{"compound": "Pr2Te4O11", "space_group": "C2/c", "method": "r2SCAN+D3", "volume of the conventional unit cell (Z = 4) [Å³]": 1047}
{"compound": "SrHg₂Si₂", "space_group": "I4/mmm", "method": "HSE", "volume of the conventional unit cell [Å³]": 231.3, "number of formula units Z": 2, "volume per atom [Å³]": 23.13}
{"compound": "ZrTi₄HfN₆", "space_group": "P3m1", "method": "HSE12", "volume of the conventional unit cell [Å³]": 120.9, "number of atoms in the cell": 12}
{"compound": "TlCaTiCl₆", "space_group": "C2/c", "method": "r2SCAN+U+rVV10", "volume of the conventional unit cell [Å³]": 1052, "number of formula units Z": 4}
{"compound": "LuSi", "space_group": "Cmcm", "method": "GGA-PBEsol", "volume of the conventional unit cell (8 atoms) [Å³]": 154.8}
{"compound": "hcp gold", "method": "r²SCAN", "volume of the conventional unit cell [Å³]": 35.28, "number of atoms in the cell": 2}
{"compound": "Y₃Ag₃ZrTe₈", "space_group": "R3̄m", "method": "rMS-RPBEl", "volume of the conventional unit cell (hexagonal axes) [Å³]": 1388, "number of atoms in the cell": 45}
{"compound": "InGa₃Te₂Se₂", "space_group": "P3m1", "method": "PBEsol+D3(BJ)", "volume of the conventional unit cell (8 atoms) [Å³]": 212.8}
{"compound": "CuBSe₂", "space_group": "C2/m", "method": "r²SCAN", "volume of the conventional unit cell (Z = 4) [Å³]": 297.0}
{"compound": "Sc₆AgTe₂", "space_group": "P6̄2m", "method": "r²SCAN", "volume of the conventional unit cell [Å³]": 203.8, "number of atoms in the cell": 9}
{"compound": "In4PSb3", "space_group": "Amm2", "method": "GGA-PBE", "volume of the conventional unit cell [Å³]": 541.2, "number of atoms in the cell": 16}
{"compound": "Hg2SSe", "space_group": "Cm", "method": "Stillinger-Weber (force field)", "volume of the conventional unit cell [Å³]": 637.7, "number of formula units Z": 6, "volume per atom [Å³]": 26.57}